Simulation summary

| formula | symmetry | functional | remark | magnetic moment per formula unit [μB] |
|---|---|---|---|---|
| cubic Laves phase LaPt2 | - | B3LYP | - | 0.00 |
| Rh4Fe | I4/m | PBEsol+SOC | not the ground state | 3.23 |
| Cr1 Nb1 Se5 | P21/m | r²SCAN+rVV10 | the magnetic order is undecided | 2.86 |
| Bi1 Co1 La3 | Pm | r²SCAN+rVV10 | - | 0.00 |
| Co3 Mo2 Nb1 | P-6m2 | SOGGA11 | another spin order may be lower | 1.30 |
| Cl6 In1 K1 Nb1 | P-31c | r²SCAN+rVV10 | - | 1.00 |
| Ag4 Ca3 Si3 | Cmc21 | r2SCAN | - | 0.00 |
| Cu1 Te3 Y4 | Pm-3m | r²SCAN+rVV10 | - | 1.46 |
| Ca1 Cu1 Ga1 | Pnma | r2SCAN | - | 0.00 |
| Ga7 P1 Sr1 | I4mm | PBEsol | - | 0.00 |
| B7 Be1 Mg4 | P-6m2 | r2SCAN | - | 0.00 |
| Au4 Ti1 Zn3 | I4/mmm | PBEsol | doubtful; another spin order may be lower | 0.93 |